DFT results

We ran SevenNet-l3i5 (machine-learned potential) on TiCu3Al4 (P4/mmm) (remark: doubtful: it relaxed to a cell whose proportions differ from the given one's by over 8%) and found that its unit-cell volume is 114.0 Å³ and its number of atoms in the cell is 8.
We ran GGA-PBEsol on α-silver orthovanadate and found that its volume of the unit cell is 448.4 Å³, its number of formula units Z is 4 and its volume per atom is 14.01 Å³.